{"formula": "orthorhombic boron monosulfide (BS)", "sg": "Fmm2", "xc": "PBEsol+D3(BJ)", "unit-cell volume [Å³]": 209.5, "number of atoms in the cell": 16, "volume per atom [Å³]": 13.09}
{"formula": "orthorhombic Sn3PdBa", "sg": "Fmm2", "xc": "PBEsol", "cell volume V [Å³]": 529.7, "number of atoms in the cell": 20}
{"formula": "C54 titanium disilicide", "sg": "Fddd", "xc": "PBEsol", "unit cell volume [Å³]": 331.0, "number of formula units Z": 8}
{"formula": "monoclinic Al2Ni3Co3Nb4", "sg": "Pm", "xc": "PBEsol", "unit cell volume [Å³]": 155.6, "number of formula units Z": 1, "volume per atom [Å³]": 12.97}
{"formula": "cubic GaCoMnTa", "sg": "F-43m", "xc": "HSE06", "volume of the unit cell [Å³]": 203.9, "number of atoms in the cell": 16}
{"formula": "monoclinic V4Zr3HfC6N2", "sg": "Pm", "xc": "PET-OMAD-S (machine-learned potential)", "unit cell volume [Å³]": 166.2, "number of formula units Z": 1}
{"formula": "tetragonal magnesium selenate (MgSeO4)", "sg": "I-4", "xc": "PBEsol", "unit cell volume (12 atoms) [Å³]": 223.6}
{"formula": "monoclinic GaIn3N4", "sg": "Pm", "xc": "PET-MAD-S 1.6 (machine-learned potential)", "volume of the unit cell [Å³]": 230.8, "number of formula units Z": 2}
{"formula": "RbSnAs", "sg": "P63mc", "xc": "r2SCAN+rVV10", "unit cell volume [Å³]": 197.9, "number of atoms in the cell": 6}
{"formula": "triclinic Fe4K3Cl12", "sg": "P1", "xc": "r2SCAN+U+rVV10", "unit cell volume [Å³]": 450.1, "number of atoms in the cell": 19}
{"formula": "rhombohedral HfZnO3", "sg": "R-3", "xc": "HSE06", "conventional cell volume (hexagonal axes) [Å³]": 346.4, "number of atoms in the cell": 30}
{"formula": "D022 VAl3", "sg": "I4/mmm", "xc": "PBEsol", "unit cell volume (8 atoms) [Å³]": 115.3, "volume per atom [Å³]": 14.42}
{"formula": "WHf2S6", "sg": "P-31m", "xc": "LDA", "volume of the conventional unit cell (9 atoms) [Å³]": 173.9}
{"formula": "orthorhombic MoNa3O4", "sg": "Pmn21", "xc": "r2SCAN+U+rVV10", "unit-cell volume [Å³]": 224.0, "number of formula units Z": 2, "volume per atom [Å³]": 14.00}
{"formula": "CuSbO3F", "sg": "P-1", "xc": "r²SCAN", "conventional cell volume (12 atoms) [Å³]": 145.1}
{"formula": "BaSO4", "sg": "Pnma", "xc": "r²SCAN", "conventional cell volume [Å³]": 348.5, "number of atoms in the cell": 24}